DFT results

monoclinic Ba<sub>2</sub>SrTi<sub>3</sub>O<sub>9</sub> (space group Cm, No. 8) was studied in vdW-DF-C09, where its directionally averaged hole effective mass (harmonic mean) equals 1.134 m_e.
rhombohedral NiPtO<sub>3</sub> (space group R-3, No. 148) was studied in r²SCAN (remark: doubtful), where its directionally averaged hole effective mass (harmonic mean) equals 3.466 m_e.
Within mBEEF, monoclinic SrCaSn<sub>3</sub>O<sub>8</sub> (space group Cm, No. 8) is found to have a directionally averaged hole effective mass (harmonic mean) of 6.072 m_e.
Within LDA+U, tetragonal SrAg<sub>2</sub>O<sub>2</sub> (space group I4<sub>1</sub>/amd, No. 141) is found to have a directionally averaged hole effective mass (harmonic mean) of 0.425 m_e, a Hill shear modulus of 22.90 GPa, a VRH-averaged elastic modulus E of 63.16 GPa, an elastic stiffness constant C<sub>11</sub> of 109.6 GPa and an elastic stiffness constant C<sub>12</sub> of 42.56 GPa.
Within GGA-PBEsol, orthorhombic K<sub>3</sub>RbF<sub>4</sub> (space group Cmmm, No. 65) (remark: doubtful) is found to have a directionally averaged hole effective mass (harmonic mean) of 3.210 m_e.
monoclinic BaYLiTe<sub>3</sub> (space group P2<sub>1</sub>/m, No. 11) was studied in GGA-PBEsol (remark: doubtful), where its directionally averaged hole effective mass (harmonic mean) equals 0.586 m_e.
Within HSE, CaK2Se2 (space group P-3m1) (+1.6% biaxial strain in the (10-10) plane) (remark: doubtful) is found to have a directionally averaged hole effective mass (harmonic mean) of 2.275 m_e.
monoclinic Al<sub>3</sub>Ga<sub>3</sub>S<sub>6</sub>Te<sub>2</sub>Se (space group Cm, No. 8) was studied in r²SCAN, where its directionally averaged hole effective mass (harmonic mean) equals 0.628 m_e and its E<sub>mix</sub> (ref. AlGaS<sub>2</sub>Se and AlGaS<sub>2</sub>Te, both Cm) equals 0.989 meV atom⁻¹.
cubic Ba<sub>2</sub>ScBiO<sub>6</sub> (space group Fm-3m, No. 225) was studied in rMS-RPBEl (remark: doubtful), where its directionally averaged hole effective mass (harmonic mean) equals 1.214 m_e.
Within DFT-LDA, tetragonal ZnSe (space group P4<sub>2</sub>/mnm, No. 136) (-0.75% biaxial strain in the (100) plane) is found to have a directionally averaged hole effective mass (harmonic mean) of 0.300 m_e. Measurements on unstrained ZnSe (zincblende, F-43m) find a hole mass of 0.6 m_e (300 K).
Within PBEsol+SOC, tetragonal LiGaTe<sub>2</sub> (space group P-4m2, No. 115) is found to have a directionally averaged hole effective mass (harmonic mean) of 0.189 m_e.
monoclinic Y<sub>4</sub>InGaN<sub>6</sub> (space group P2/m, No. 10) was studied in r²SCAN, where its directionally averaged hole effective mass (harmonic mean) equals 0.705 m_e.
Zn2SeO (space group P-4m2) was studied in r2SCAN+D3(BJ) (remark: doubtful), where its directionally averaged hole effective mass (harmonic mean) equals 0.681 m_e.
Y3NbO7 (space group Cmcm) (+2.4% biaxial strain in the (001) plane) was studied in GGA-PBEsol, where its directionally averaged hole effective mass (harmonic mean) equals 2.003 m_e, its E(ε) − E(0) equals 12.40 meV atom⁻¹ and its mean in-plane stress (negative in compression) equals 6.231 GPa.
Within optB86b-vdW, monoclinic NaPbCl<sub>3</sub> (space group Pm, No. 6) (remark: doubtful) is found to have a directionally averaged hole effective mass (harmonic mean) of 1.304 m_e.
Within r²SCAN, MgHfIrTl (space group F-43m) is found to have a directionally averaged hole effective mass (harmonic mean) of 0.460 m_e.
tetragonal Ga<sub>8</sub>P<sub>7</sub>Sb (space group I-42m, No. 121) was studied in GGA-PBEsol, where its directionally averaged hole effective mass (harmonic mean) equals 0.194 m_e.
triclinic BeInAlSeS<sub>3</sub> (space group P1, No. 1) was studied in GGA-PBEsol (remark: doubtful), where its directionally averaged hole effective mass (harmonic mean) equals 0.571 m_e.
Within r²SCAN, trigonal AcHgO<sub>6</sub>I (space group P312, No. 149) is found to have a directionally averaged hole effective mass (harmonic mean) of 4.505 m_e.
Within r²SCAN, tetragonal LaLuAl<sub>2</sub>O<sub>6</sub> (space group P4/mmm, No. 123) (at 3 GPa) (remark: doubtful) is found to have a directionally averaged hole effective mass (harmonic mean) of 0.865 m_e.
Within HSE, tetragonal Cs<sub>2</sub>KMoBr<sub>4</sub>Cl<sub>2</sub> (space group I4/mmm, No. 139) (remark: doubtful) is found to have a directionally averaged hole effective mass (harmonic mean) of 2.908 m_e.
orthorhombic MgHgTe<sub>2</sub> (space group Pmn2<sub>1</sub>, No. 31) (+1.5% uniaxial strain along [010]) was studied in GGA-PBEsol, where its directionally averaged hole effective mass (harmonic mean) equals 0.185 m_e, its E(ε) − E(0) equals 0.783 meV atom⁻¹ and its axial stress under uniaxial loading (tensile positive) equals 0.516 GPa.
orthorhombic SrV<sub>2</sub>O<sub>5</sub> (space group Pmmn, No. 59) was studied in HISS (remark: doubtful), where its directionally averaged hole effective mass (harmonic mean) equals 5.555 m_e.
Within r²SCAN, VCoSi (space group F-43m) (remark: doubtful) is found to have a directionally averaged hole effective mass (harmonic mean) of 0.727 m_e.
HgZn4SeTe4 (space group Cm) (at 6 GPa) was studied in GGA-PBEsol, where its directionally averaged hole effective mass (harmonic mean) equals 0.356 m_e.
InGa3Sb2As2 (space group Pm) was studied in HSE (remark: doubtful: the gap is so narrow that the bands may be inverted), where its directionally averaged hole effective mass (harmonic mean) equals 0.073 m_e.
Within WC, Cd2Hg2SiGeSe8 (space group C2) is found to have a directionally averaged hole effective mass (harmonic mean) of 0.201 m_e and an E<sub>mix</sub> (ref. CdHgGeSe<sub>4</sub> and CdHgSiSe<sub>4</sub>, both I-4) of 0.671 meV atom⁻¹.
Cs2LiYI6 (space group Fm-3m) was studied in r²SCAN (remark: doubtful), where its directionally averaged hole effective mass (harmonic mean) equals 0.928 m_e.
Within rVV10, C8H6S2 (space group P21/c) (-1.5% uniaxial strain along [001]) is found to have a directionally averaged hole effective mass (harmonic mean) of 4.248 m_e, an E(ε) − E(0) of -0.018 meV atom⁻¹ and an axial stress under uniaxial loading (tensile positive) of -0.010 GPa.
Within LAK, Sr3AsIBr2 (space group P4/mmm, tetragonal) is found to have a directionally averaged hole effective mass (harmonic mean) of 0.462 m_e.
monoclinic Ga<sub>6</sub>AlInAs<sub>7</sub>Sb (space group Cm, No. 8) was studied in LAK, where its directionally averaged hole effective mass (harmonic mean) equals 0.186 m_e.
rhombohedral ZnGa<sub>2</sub>SnO<sub>6</sub> (space group R3, No. 146) (+3% uniaxial strain along [11-20], other dimensions held) was studied in r²SCAN (remark: doubtful), where its directionally averaged hole effective mass (harmonic mean) equals 2.013 m_e.